BaZrO3/Ba0.5Ca0.5Zr0.25Hf0.75O3 heterojunction (substrate: SrZr0.75Sn0.25O3(001)) | a dielectric-dependent hybrid + spin-orbit coupling (remark: this method failed a lab check: barrier for electrons) | electron barrier from the first layer into the second: 0.538 eV
KTaO3/LaScO3 heterojunction (substrate: BaSn0.5Ge0.5O3(001)) | a dielectric-dependent hybrid + spin-orbit coupling (remark: this method failed a lab check: barrier for electrons) | electron barrier from the first layer into the second: 2.49 eV
InP/In0.5Ga0.5As0.875P0.125 heterojunction (substrate: InP(001)) | HSE06 + spin-orbit coupling | electron barrier from the first layer into the second: -0.225 eV | hole barrier from the first layer into the second: -0.412 eV | computed first layer's gap: 1.384 eV | computed second layer's gap: 0.747 eV
InxGa1−xP (x = 0.3125)/InxAl1−xAs (x = 0.125) heterojunction (substrate: GaAs(001)) | HSE06 + spin-orbit coupling | electron barrier from the first layer into the second: -0.0924 eV | hole barrier from the first layer into the second: 0.00109 eV | computed first layer's gap: 1.96 eV | computed second layer's gap: 1.87 eV